Simulation summary

amorphous Si61K28B11 oxide by r2SCAN+rVV10 (remark: a learned potential made the glass) -> mass per unit volume 2.214 g/cm3, elastic modulus (E) 35.326 GPa, average cation coordination 4.600, bond length (mean) 2.091 angstrom, energy of formation ΔE$_f$ -2.802 eV per atom
NaPrTiO$_4$ (#129) by r2SCAN shifted to the HSE06 gap -> ordinary-ray index of refraction at a wavelength of 589 nm 2.02, refractive index for 589 nm light polarised parallel to the c-axis 2.08
Zn2TeS (Cm), Li on Zn's site, site 2a at 0.74 0 0.2, in the growth that favours it most by r2SCAN with HSE06 band edges -> E$_{form}$ (E$_F$ at midgap) -0.31 eV
Ca$_2$NH (calcium nitride hydride) (#227), (001) surface, d$_{slab}$ = 12.5 Å by HSE12s -> calculated smallest direct gap 2.262 eV
Cu$_2$CrF$_6$ (#58) by r2SCAN+U -> stiffness matrix element C$_{11}$ 45.9 GPa, stiffness matrix element C$_{12}$ 24.6 GPa, stiffness matrix element C$_{13}$ 54.0 GPa, stiffness matrix element C$_{22}$ 82.4 GPa, stiffness matrix element C$_{23}$ 44.5 GPa, stiffness matrix element C$_{33}$ 139 GPa
Ti12MnC6 (R-3) by r2SCAN -> crystal density 4.56 g/cm3, energy of cohesion 6.20 eV per atom, density of states at the Fermi level 0.598 per eV per atom
IrSiS (#14), silicon monovacancy, under the most favorable growth conditions for the defect by r2SCAN with HSE06 band edges (remark: further charges may be stable) -> E$_{form}$ (E$_F$ at midgap) 3.35 eV
NaGe$_6$ (#63) by HSE06 -> enthalpy of formation 0.0 eV per atom
Ti2Co2IrPtAl2 (P-4m2) by r2SCAN -> D(E$_F$) with spin-orbit interaction 0.34 per eV per atom, cohesion energy calculated with SO coupling 5.55 eV per atom
Tl$_2$TbTmS$_4$ (#10) by r2SCAN+rVV10 (remark: 4f levels left out) -> E$_{hull}$ 2 meV per atom, crystal density 7.07 g/cm3, ΔE$_f$ with SOC -1.701 eV per atom
beta-calcium nitride by r2SCAN -> average volume per atom 18 Å3/atom
ZrSn$_2$O$_6$ (#65) by PBEsol -> enthalpy of formation -2.3 eV per atom
1T-tantalum disulfide, oxygen at the sulfur position, doped with 12.5% oxygen by r2SCAN -> near-Fermi-level density of states (DOS, window half-width ≈ 0.4 eV) 0.449 states/eV per atom
ZrPtCu$_4$ (#216) by r2SCAN -> free-carrier plasma frequency 2.6 eV, Fermi velocity v$_F$ (rms) 0.41 ×10⁶ m/s, density of states at the Fermi level for both spins 0.21 per eV per atom, λ 0.13, transport e-ph coupling strength (λ$_{tr}$) 0.13, λ$_{tr}$-weighted median phonon energy 14 meV
Sc$_2$GeO$_5$ (#15) by r2SCAN -> stiffness matrix element C$_{11}$ 287 GPa, stiffness matrix element C$_{12}$ 116 GPa, stiffness matrix element C$_{13}$ 83.8 GPa, stiffness matrix element C$_{22}$ 256 GPa, stiffness matrix element C$_{23}$ 99.2 GPa, stiffness matrix element C$_{33}$ 251 GPa
La$_6$AuIn$_2$ (#189) by r2SCAN -> net spin magnetic moment including spin–orbit interaction 0.94 μB per formula unit